Calculated properties

YZrIn2 [Pmmm] by r²SCAN -> ⟨V_Bader⟩(Y) 18.1 Å^3, ⟨V_Bader⟩(Zr) 19.6 Å^3, ⟨V_Bader⟩(In) 29.2 Å^3
cubic RuAl(111) deposited on orthorhombic FeAl6(001) by r²SCAN+rVV10 -> work of separation 5.55 J/m², shortest film–substrate distance 2.34 Å, CPD 0.52 eV
Hf-Nb-Zn compound HfNb3Zn4 [I4/mmm] by r²SCAN -> softest optical mode frequency at q = 0 (negative if unstable) 35.23 1/cm
InRb7Ge8Te12 [R3] by r²SCAN+rVV10 -> volume 36.9 Å3/atom
Ba2FeHP4O14 [P1] by r²SCAN+U -> formation energy per atom -2.64 eV atom⁻¹
barium tungsten molybdenum oxide (Ba2WMoO8) [I-4] by r²SCAN (remark: signs depend on the cell's orientation) -> e14 coefficient 0.01 C m⁻², e15 coefficient -0.01 C m⁻², e31 coefficient 0.01 C m⁻², e36 coefficient -0.01 C m⁻²
Al2Ca4Si2O11 [C2] by r²SCAN -> hull distance 34 meV atom⁻¹, cohesive energy per atom 6.24 eV atom⁻¹, D_calc 3.62 g/cm3
Ba6As3P [P21/c] by r²SCAN+rVV10 -> single-crystal elastic constant C11 45.0 GPa, single-crystal elastic constant C12 25.3 GPa, single-crystal elastic constant C13 20.0 GPa, single-crystal elastic constant C22 64.9 GPa, single-crystal elastic constant C23 20.5 GPa, single-crystal elastic constant C33 31.1 GPa
Hf-Rh-Ni compound HfRh2Ni [P4/mmm] by AM05 -> density of states N(E) averaged over approximately EF ± 0.2 eV 1.015 states/eV per atom, Fermi-surface average of vF 3.207 10⁵ m/s
yttrium copper sulfide (YCuS2) [Pnma] by HSE06 -> calculated bandgap energy 2.67 eV
Mg-Ti-Co-Ni compound MgTiCoNi [F-43m] by r²SCAN -> reflectance at a wavelength of 450 nm 51 %, reflectance at a wavelength of 550 nm 54 %, reflectance at a wavelength of 633 nm 57 %, reflectance at a wavelength of 650 nm 56 %
HgRbBrCl2 [Cmcm] by r²SCAN+rVV10 -> volume 31.2 Å3/atom
F-43m BN(110) on R-3m GeSb2Te4(0001) by r²SCAN+rVV10 with HSE06 band edges -> valence band offset Ev(film) − Ev(substrate) -3.20 eV
YTlSiS4 [P212121] by r²SCAN+rVV10 -> shortest Si–S distance 2.10 Å, shortest Y–S distance 2.77 Å, shortest Tl–S distance 3.16 Å
monoclinic Ni5Ge3(001) deposited on cubic BP(111)B by r²SCAN+rVV10 (remark: this method failed a lab check: work of separation) -> work of separation 3.21 J/m²
Sr-Ir-Ni compound Sr2IrNi [R3m] by rVV10 (remark: without LO-TO splitting) -> top zone-centre optical mode 197 1/cm